crystal	space group	case	theory	remark	result
orthorhombic Cs2CdGeS4	Fddd	-	r2SCAN+rVV10 shifted to the HSE06 gap	-	photon energy at which the direct absorption coefficient reaches 1 μm⁻¹ 3.89 eV; calculated blueshift of the absorption onset from the bandgap 0.24 eV; photon energy at which the direct absorption coefficient reaches 10 μm⁻¹ 4.26 eV; linear absorption coefficient (direct transitions, 589 nm) 0.00 per μm; ideal solar cell efficiency for a 0.5 μm thick absorber with direct absorption only 0.1 %
monoclinic AuBS2	C2/c	-	r2SCAN+rVV10 shifted to the HSE06 gap	-	calculated blueshift of the absorption onset from the bandgap 0.37 eV; photon energy at which the direct absorption coefficient reaches 10 μm⁻¹ 3.20 eV; linear absorption coefficient (direct transitions, 589 nm) 0.00 per μm; ideal solar cell efficiency for a 0.5 μm thick absorber with direct absorption only 8.2 %
tetragonal Ba2Ca2BiAsO	I4mm	T = 600 K	r2SCAN+rVV10	-	lattice thermal conductivity along the a axis within a single 100 nm grain 1.3 W/(m·K); lattice contribution to the thermal conductivity along b within one grain of size 100 nm 1.3 W/(m·K); grain-interior phonon thermal conductivity parallel to c at 100 nm grain size 0.46 W/(m·K)
monoclinic Tl2Mn2TiSe4	C2/m	-	r²SCAN	-	me* at 15° from c 1.1 m0; electron effective mass along [010] 2.9 m0; electron effective mass at 15° from the normal to the bc plane 3.0 m0
Sr2LuNbO6	P21/c	(010) surface	r²SCAN	-	surface energy σ 1.28 J/m^2
K2NiVSe4	Fddd	-	HSE	-	calculated VBM–CBM gap 1.57 eV
tetragonal Fr2IrF6	I4/mmm	-	r²SCAN	-	saturation magnetization 0.059 T
orthorhombic TlPbI3 (thallium lead iodide)	Cmcm	biaxial ε∥ = +3.6%, (001) plane	LAK	-	effective mass of electrons 0.43 m0
K3NdDy2O6	C2/m	-	HSE	4f levels left out	calculated smallest direct gap 5.46 eV
Pm-3m CoGa(111) on P21/c La2Si2O7(001), fit 2	-	-	r2SCAN+rVV10	-	minimum interfacial distance 1.87 Å; interface dipole barrier 0.165 eV
hexagonal SrCaNi4Sn2	P-6m2	-	r²SCAN	-	small-sphere absorption in water over the 400–700 nm range 29 μm²/μm³; small-sphere absorption in water over the 700–1350 nm range 8.1 μm²/μm³
PdP2S6	C2	-	r2SCAN+rVV10 and r2SCAN	-	electron polaron coupling constant α 0.156; polaron binding energy for electrons 5.5 meV; polaron-renormalized electron effective mass 0.67 m0; hole Fröhlich parameter αh 0.201; E_bind of the hole polaron 7.1 meV; hole effective mass including the polaron correction 1.1 m0
orthorhombic Fe3PtPd2	Cmmm	-	GGA-PBEsol	-	electronic DOS in a window of about ±0.2 eV centered on the Fermi energy 0.645 states/eV per atom; spin polarisation in the vicinity of the Fermi level -46.79 %; Hill shear modulus 95.04 GPa; Young's modulus E in the Hill approximation 247.2 GPa; max. atomic spin moment ms 2.943 μ_B; Hill-averaged Poisson ratio 0.300
Na2YbWO4(PO4)	Ibca	-	r²SCAN	-	hull distance 17 meV/atom; cohesive energy (E_coh) 5.61 eV per atom; mass per unit volume 5.08 g/cm3; formation enthalpy with spin-orbit coupling -2.669 eV per atom
monoclinic SrCaSn	P21/m	-	r²SCAN	-	bulk/shear modulus ratio 1.43; speed of sound (longitudinal) 4.01 km/s; transverse speed of sound 2.41 km/s; Debye velocity 2.67 km/s; TD 242 K; minimal lattice thermal conductivity (k_min) 0.46 W/(m·K)
cubic CaYAgGa	F-43m	-	M06-SX	-	electronic DOS in a window of about ±0.2 eV centered on the Fermi energy 0.359 states/eV per atom; Fermi velocity averaged over the Fermi surface 7.722 10⁵ m/s